## Bi5Nb3O15 (Pnc2)
r2SCAN+rVV10 shifted to the HSE06 gap results
theoretical onset above band gap: 1.43 eV
onset of direct absorption at 10 per μm: 4.74 eV
direct absorption at 589 nm: 0.00 per μm
efficiency of an ideal solar cell 0.5 μm thick by direct absorption: 0.9 %

## CsAgCdTe2 (I-4m2)
PET-OMat-S+D3(BJ) (machine-learned potential) results
formation energy: -0.57 eV/atom

## Ti₅Al₂C₃ MAX phase
r2SCAN results
plasma energy (a): 4.1 eV
plasma energy (c): 1.5 eV

## Cu₃Au(111) deposited on β-YF3-structured YF₃(010)
r2SCAN+rVV10 results
remark: this method failed a lab check: a work of adhesion's change between two substrates
work of separation: 0.39 J/m²
work of adhesion (at most twice the metal's surface energy): 0.39 J/m²
contact angle: 139 degrees

## FeNiB (Fmmm, no. 69)
r2SCAN results
shear modulus: 117 GPa
Young's modulus: 302 GPa

## Ba₃ScP₃ (Pnma, no. 62)
r2SCAN+rVV10 results
electrons per atom (filled shells, Ba 5p): 6.0
band centre from the valence band top (filled shells, Ba 5p): -12.77 eV
electrons per atom (filled shells, Sc 3d): 1.7
electrons per atom (filled shells, P 3p): 4.7
band centre from the valence band top (filled shells, P 3p): -0.97 eV

## AgHg2AlTe4 (I-42m)
r2SCAN+rVV10 results
formation energy: -0.28 eV/atom

## AgCd₂BSe₄ (I4̄, no. 82)
r2SCAN results
bulk modulus: 63 GPa

## Na₃Pa₂TiSe₆ (C2/m, no. 12)
HSE06 results
theoretical band gap: 0.00 eV

## Pt₄AuZn₅ (P4/mmm, no. 123)
r2SCAN results
shear modulus: 57.4 GPa
Young's modulus: 156 GPa
Poisson ratio: 0.35
density: 15 g/cm³
hydrostatic bulk modulus: 178 GPa
universal anisotropy index: 0.53

## Ti₂AlN (P6₃/mmc, no. 194), +0.5% equibiaxial strain in (0001)
CHGNet 0.3.0 (machine-learned potential) results
volume: 13.3 Å³/atom

## Y₂IrGa₆ (C2/m, no. 12)
r2SCAN results
interband ε2 (3 eV): 18
interband ε2 (5 eV): 10

## MnFe2Si (Fm-3m), +1.5% biaxial strain in the (001) plane
MS-B86bl results
remark: doubtful: the reference from which the result counts may be unsound
energy relative to the unstrained cell: -8.137 meV/atom

## orthorhombic RuAs₂(010)/orthorhombic BaCl₂(001)
r2SCAN+rVV10 with HSE06 band edges results
valence offset (film less substrate): 2.09 eV
conduction offset (film less substrate): -3.16 eV

## Rb₃TlF₇ (Cm, no. 8)
HSE06 results
theoretical gap of one spin: 5.93 eV

## KScS₂ (R3̄m, no. 166)
HSE06 results
theoretical smallest direct gap: 3.727 eV

## orthorhombic PtGe₂(110)/rhombohedral CdCN₂(011̄2) stack
r2SCAN+rVV10 results
shortest distance across: 2.05 Å
interface dipole: 0.67 eV

## orthorhombic BaPd(010)/hexagonal PtSn(101̄1) stack
r2SCAN+rVV10 results
work of separation: 1.68 J/m²
shortest distance across: 2.78 Å
contact potential: -2.72 eV

## orthorhombic AgCuS(100)/rhombohedral NaYS₂(0001) stack, coincidence cell 2
r2SCAN+rVV10 results
work of separation: 0.545 J/m²
shortest distance across: 2.59 Å
interface dipole: 2.35 eV

## Nb₄Ge₂CN (P3̄m1, no. 164)
r2SCAN results
plasma frequency: 4.62 eV
rms Fermi velocity: 5.81 ×10⁵ m/s
resistivity times mean free path: 14.3 ×10⁻¹⁶ Ω m²
lowest plasma frequency: 4.50 eV
highest plasma frequency: 4.85 eV
resistivity times mean free path along best axis: 13.8 ×10⁻¹⁶ Ω m²

## anticotunnite Rb₂S
r2SCAN+rVV10 results
isochoric specific heat at 298 K: 0.360 J/(g K)

## sulvanite-type Cu₃NbTe₄, at 300 kelvin
r2SCAN+rVV10 results
frequency below which heat is carried in 100 nm grains (50%): 42 cm-1
frequency below which heat is carried in 100 nm grains (90%): 87 cm-1

## CsBiSnCl₆ (P312, no. 149)
r2SCAN+rVV10 results
formation energy: -1.46 eV/atom

## Sc₂IrZn (P4/mmm, no. 123)
r2SCAN results
reflectance (450 nm): 42 %
reflectance (550 nm): 46 %
reflectance (633 nm): 53 %
reflectance (650 nm): 55 %

## TlFeW2O8 (P-3m1)
r2SCAN+U results
energy above hull: 45 meV/atom
density: 6.01 g/cm³

## Ba2AuIn2 (Amm2)
r2SCAN results
permittivity at 633 nm (ε1): -2.4
permittivity at 633 nm (ε2): 11

## C₁₈H₂₆CuN₄O₈S₂ (P1̄, no. 2)
r2SCAN+rVV10 results
magnetic moment: 0.02 μB/atom

## Mg₂ZnSeS₂ (Cmc2₁, no. 36)
r2SCAN results
static dielectric constant: 7.2

## Pd₈Ga₂Te (C2/m, no. 12), (511̄) face
r2SCAN results
work function: 4.74 eV

## zircon-type EuCrO₄, at 300 kelvin
r2SCAN results
median free path (heat carriers): 42 nm
median speed (heat carriers): 2.9 km/s
median lifetime (heat carriers): 14 ps

## ScRu₂Sn (P4/mmm, no. 123)
r2SCAN results
states at Fermi level with spin-orbit coupling: 0.48 per eV per atom

## PdGaF₆ (P1̄, no. 2)
r2SCAN results
density of states within about 0.4 eV of the Fermi level: 0.359 states/eV per atom